{"compound": "BaMn₂O(PO₄)₂", "space_group": "C2", "method": "r2SCAN+U", "bulk modulus [GPa]": 66}
{"compound": "PrCuSi", "space_group": "P6₃/mmc", "method": "r2SCAN", "bulk modulus [GPa]": 92}